At the PET-OMat-S (machine-learned potential) level, Cu2CoSnS4 (copper cobalt tin sulfide) (No. 5) shows a unit cell volume of 316.2 Å³ and a number of atoms in the cell of 16.
According to DFT (PBEsol), intermetallic Au5Sn (No. 12) has a unit cell volume of 215.1 Å³ and a number of atoms in the cell of 12.